Calculated properties

[DFT-PBEsol] B2 N1 P1 (space group No. 115), 8 GPa: V/N = 8 Å3/atom
[r²SCAN+rVV10] RbAuP (space group Cmce): V/N = 28 Å3/atom
[DFT (r2SCAN)] Ni3P-type Ta3Ge: V/N = 17 Å3/atom
[PBEsol+D3] Ca1 Mg2 Se3 (space group No. 164): V/N = 22 Å3/atom
[r²SCAN+rVV10] Hf1 Mo1 Se8 Sn2 (space group No. 12): V/N = 25 Å3/atom
[DFT-PBEsol] As3 Ga2 In2 Sb1 (space group No. 156), under biaxial strain of -1% in the (0001) plane: V/N = 26 Å3/atom
[PET-OMat-S (machine-learned potential)] Cu4 S6 Si1 Sn1 (space group No. 8), under biaxial strain of -3.6% in the (001) plane: V/N = 18 Å3/atom
[hybrid DFT (HSE06)] Ga6 In1 P7 (space group No. 119), under biaxial strain of -1% in the (110) plane: V/N = 21 Å3/atom
[SevenNet-l3i5 (machine-learned potential)] Ca4 Cs1 K2 P4 Rb1 (space group No. 107): V/N = 33 Å3/atom
[DFT (r2SCAN)] Os3 Pd4 (space group No. 12): V/N = 14 Å3/atom
[HSE06+D3] WTe2 (tungsten telluride) (space group No. 160): V/N = 23 Å3/atom
[DFT (r2SCAN)] MgTi2Rh3 (space group P4/mmm): V/N = 15 Å3/atom
[DFT (r2SCAN)] Mg1 Pd3 (space group No. 139): V/N = 15 Å3/atom
[DFT (r2SCAN)] Ca1 Ga1 Sr1 (space group No. 12): V/N = 34 Å3/atom
[DFT (r2SCAN)] henmilite (Ca2Cu[B(OH)4]2(OH)4) (space group P-1): V/N = 8 Å3/atom
[optB86b-vdW] Al1 Cl3 Li1 Nb2 Se3 Te1 (space group No. 146): V/N = 25 Å3/atom
[EAM (force field)] Co1 Ti5 (space group No. 123): V/N = 17 Å3/atom
[DFT (r2SCAN)] Ba1 Sr17 (space group No. 12): V/N = 58 Å3/atom
[DFT (r2SCAN)] Al1 Dy1 Zn1 (space group No. 194): V/N = 20 Å3/atom
[DFT (r2SCAN)] Cu2 La2 Sr1 (space group No. 127): V/N = 29 Å3/atom
[DFT (r2SCAN)] C1 Os7 V2 (space group No. 160): V/N = 13 Å3/atom
[r²SCAN+D3(BJ)-ATM] Cs3 F2 H4 Na3 (space group No. 38): V/N = 23 Å3/atom
[DFT (r2SCAN)] Ge3 Ni5 (space group No. 15): V/N = 12 Å3/atom
[PET-MAD-S 1.6 (machine-learned potential)] As1 Au1 Sr1 (space group No. 187): V/N = 25 Å3/atom